Compound, Symmetry, Theory, Result
Ba₂HI₂Cl, "P4̄m2, #115", r2SCAN+rVV10, highest nuclear quadrupole resonance frequency of chlorine 0.733 MHz
Cs₂KAsCl₆, "Fm3̄m, #225", r2SCAN+rVV10, highest nuclear quadrupole resonance frequency of chlorine 12.1 MHz
Rb₂HgPtBr₆, "Fm3̄m, #225", r2SCAN+rVV10, highest nuclear quadrupole resonance frequency of bromine 190 MHz
spinel Y2MgS4, Fd-3m, r2SCAN, highest nuclear quadrupole resonance frequency of sulfur 2.65 MHz
BaMgZn₂In₂, "P3̄m1, #164", r2SCAN, highest nuclear quadrupole resonance frequency of indium 33.4 MHz